According to r2SCAN+U, Pb2CoNpO8 [Cmmm] has a cell volume of 324.5 Å³ and a number of formula units Z of 2.

According to SevenNet-0 (machine-learned potential), Ag2InO4 [I41/a] has a cell volume of 347.2 Å³ and a number of atoms in the cell of 28.

At the r2SCAN+U level, CoPdCl4 [P2/m] shows a cell volume (Z = 1) of 136.4 Å³.

According to DFT-r2SCAN, MgAu [Pnma] has a cell volume (8 atoms) of 140.4 Å³.

According to PET-OMAD-S+D3(BJ) (machine-learned potential), BeCd4SSe4 [R3m] has a cell volume (hexagonal axes, 30 atoms) of 730.3 Å³.

At the MACE-MPA-0 (machine-learned potential) level, Na2VS2F [C2/m] shows a cell volume (12 atoms) of 201.4 Å³.

According to vdW-DF-cx, CaCd3F8 [Pm-3m] has a cell volume of 157.3 Å³, a number of formula units Z of 1 and a volume per atom of 13.11 Å³.

At the DFT-r2SCAN level, Sc3Ni4Zn4 [Immm] shows a cell volume of 331.8 Å³ and a number of formula units Z of 2.